First-principles data

At the GGA-PBEsol level, La3Sn [Pm-3m] shows a unit cell volume of 120.9 Å³, a number of formula units Z of 1 and a volume per atom of 30.22 Å³.
At the r2SCAN meta-GGA level, Gd2IrO5 [Immm] shows a unit cell volume (Z = 2) of 198.9 Å³.
At the MACE-MPA-0 (machine-learned potential) level, Mn4AlFeCo2C8 [C2, monoclinic] shows a unit cell volume of 308.3 Å³, a number of formula units Z of 2 and a volume per atom of 9.635 Å³.
According to r2SCAN+rVV10, C3H3IN2O3 [P21/m, monoclinic] has a unit cell volume of 301.2 Å³, a number of atoms in the cell of 24 and a volume per atom of 12.55 Å³.
At the r2SCAN+U level, ZnNi2GeO5 [C2/c] shows a unit cell volume (Z = 8) of 727.2 Å³.
According to OFR2, KRhS2 [P-3m1, trigonal] has a unit cell volume of 79.34 Å³, a number of atoms in the cell of 4 and a volume per atom of 19.84 Å³.
At the PET-OMAD-S (machine-learned potential) level, PtTl4 [Im-3m, cubic] shows a unit cell volume (10 atoms) of 278.6 Å³.
According to MS0, Nb3Pt2 [P63/mmc, hexagonal] has a unit cell volume of 190.2 Å³ and a number of formula units Z of 2.
According to r2SCAN meta-GGA, Sc5CoZn4 [P4/mmm, tetragonal] has a unit cell volume of 179.3 Å³, a number of atoms in the cell of 10 and a volume per atom of 17.93 Å³.
At the r2SCAN+U level, YBi2FeO6 [R3, rhombohedral] shows a unit cell volume (hexagonal axes) of 427.2 Å³ and a number of formula units Z of 3.
At the SCAN+rVV10 level, LiCa2NSe [P4/mmm] shows a unit cell volume of 91.81 Å³ and a number of atoms in the cell of 5.
At the WC level, YRhTe [F-43m, cubic] shows a unit cell volume of 269.1 Å³, a number of atoms in the cell of 12 and a volume per atom of 22.43 Å³.
According to r2SCAN meta-GGA, ordered TiPtSn0.25Si0.75 [I-42m, tetragonal] has a unit cell volume of 421.1 Å³, a number of atoms in the cell of 24 and a volume per atom of 17.55 Å³.
According to r2SCAN meta-GGA, TiMn2Al5 [P4/mmm, tetragonal] has a unit cell volume (Z = 1) of 119.6 Å³.
At the r2SCAN meta-GGA level, Tb3Pt2Cd3 [P-62m, hexagonal] shows a unit cell volume (8 atoms) of 184.3 Å³.
At the r2SCAN meta-GGA level, mercury(II) chromate [Pmn21, orthorhombic] shows a unit cell volume (Z = 2) of 176.0 Å³ and a volume per atom of 14.67 Å³.
According to HSE06 hybrid DFT, CaSiSeO6 [P312, trigonal] has a unit cell volume of 98.83 Å³ and a number of atoms in the cell of 9.
At the revTPSS level, Mg2CdZnTeSO2 [Pm, monoclinic] (remark: doubtful: this method may have relaxed the cell to another structure than the given one) shows a unit cell volume of 145.1 Å³ and a number of atoms in the cell of 8.
According to AM05, Ag3SO3F3 [R3] has a unit cell volume (hexagonal axes, 30 atoms) of 484.5 Å³ and a volume per atom of 16.15 Å³.
At the GGA-PBE level, rock-salt muriate of potash [Fm-3m, cubic] shows a unit cell volume (Z = 4) of 259.7 Å³ and a volume per atom of 32.46 Å³.
At the r2SCAN+rVV10 level, KBa2Cu3As3 [P-62m, hexagonal] shows a unit cell volume of 219.0 Å³ and a number of atoms in the cell of 9.
At the r2SCAN meta-GGA level, ScTiO [P4/nmm] shows a unit cell volume (6 atoms) of 80.10 Å³.
According to GGA-PBEsol, nickel digermanide [Fm-3m, cubic] has a unit cell volume of 182.2 Å³ and a number of atoms in the cell of 12.
According to r2SCAN+U, TaVO4 [C2/m, monoclinic] has a unit cell volume (24 atoms) of 307.2 Å³.
At the r2SCAN meta-GGA level, ordered Mg0.2Cd0.6Hg0.2Se0.2Te0.8 [Cm, monoclinic] shows a unit cell volume (20 atoms) of 674.0 Å³.
At the r2SCAN+U level, BaNi(PO4)2 [C2/m, monoclinic] shows a unit cell volume of 303.8 Å³, a number of atoms in the cell of 24 and a volume per atom of 12.66 Å³.
According to OFR2, Hf2V6SiGe3 [C2, monoclinic] has a unit cell volume of 357.6 Å³ and a number of formula units Z of 2.
At the GGA-PBEsol level, Pd2Ga [I4/mcm, tetragonal] shows a unit cell volume of 177.5 Å³, a number of atoms in the cell of 12 and a volume per atom of 14.79 Å³.
According to r2SCAN meta-GGA, vanadium trichloride [R-3, rhombohedral] has a unit cell volume (hexagonal axes, Z = 6) of 587.5 Å³.
At the r2SCAN+rVV10 level, ScNb3Se6 [P6322, hexagonal] shows a unit cell volume of 423.2 Å³ and a number of formula units Z of 2.
At the r2SCAN meta-GGA level, Pb5Zr2Ti3O15 [Cmm2] shows a unit cell volume (50 atoms) of 681.5 Å³.
At the PET-OMAD-S (machine-learned potential) level, Ag2CdSnSSe3 [Cm, monoclinic] shows a unit cell volume (16 atoms) of 420.2 Å³.